Simulation summary

Boltzmann equation in r2SCAN predicts that ZnBeO₂ in Pna2₁, no. 33 (temperature: 300) has a mean lattice thermal conductivity in r2SCAN at 300 K of 22.9 W/(m K), a lattice thermal conductivity in its worst direction at 300 K by the Boltzmann equation in r2SCAN of 20.73 W/(m K), a ratio of the best direction's lattice thermal conductivity to the worst's at 300 K by the Boltzmann equation in r2SCAN of 1.16, a mean width of the phonons, as a share of their frequency, at 300 K by the Boltzmann equation in r2SCAN of 0.91 % and a share of the lattice thermal conductivity that is tunnelling between modes at 300 K by the Boltzmann equation in r2SCAN of 1.61 %.
PBEsol predicts that SrVSbO₆ in P1, no. 1 has a median energy of the optical transitions of 5.836 eV.
r2SCAN + SOC predicts that electrons as charge carriers in AgScHfS₄ in Imma, no. 74 (remark: The undoped crystal's own electrons and holes change the coefficient by 10 μV/K or more up to 10¹⁸ per cm³ at 900 K, and the second set's often at heavier doping and lower temperature too. Those values hang on the gap, and on giving electrons and holes the same relaxation time. r2SCAN usually makes a gap too narrow. HSE06 gives these bands a gap of 1.55 eV) has a highest power factor over relaxation time (with a coefficient of at least 100 microvolt per K, 300 K) of 4.6 ×10¹⁰ W/(m K² s) and a highest power factor over relaxation time (with a coefficient of at least 100 microvolt per K, 600 K) of 26 ×10¹⁰ W/(m K² s).
r2SCAN predicts that Mo₂N in P6₃/mmc, no. 194 has an electrons per atom (filled shells, Mo 4d) of 4.8, a band centre from the Fermi level (filled shells, Mo 4d) of -2.87 eV, an electrons per atom (filled shells, N 2p) of 4.0 and a band centre from the Fermi level (filled shells, N 2p) of -5.69 eV.
r2SCAN+U gives CuMgP₂O₇ in P-1, no. 2 a mean spins with what they induce (Cu) of 1 μB.
r2SCAN gives the (21-31) surface of ScFeGe in P-62m a surface energy of 1.6 J/m².
r2SCAN predicts that the (101) facet of Ti₅VC₃ in C2/m, no. 12 has a surface energy of 2.1 J/m².
r2SCAN gives BaGaO(BO₃) in Pccn, no. 56 a distance to the next valence band of 0.00 eV.
r2SCAN+rVV10 predicts that amorphous La62Hf38 oxide (remark: a learned potential made the glass) has a harmonic heat capacity (500 K) of 0.343 J/(g K) and a harmonic heat capacity (600 K) of 0.351 J/(g K).
HSEsol predicts that FeF₂ in P4₂/mnm, no. 136 has a computed band gap of 3.4 eV.
r2SCAN predicts that Hf₁₂TiN₇ in R-3, no. 148 has a field gradient Vzz (Ti) of 0.35 ×10²¹ V/m², a field gradient's asymmetry (Ti) of 0.00, a quadrupole coupling size (Ti) of 2.09 MHz and a highest NQR line (Ti) of 0.447 MHz.
HSE06 predicts that Ra₂MgUO₆ in Fm-3m, no. 225 has a computed band gap of 3.8 eV.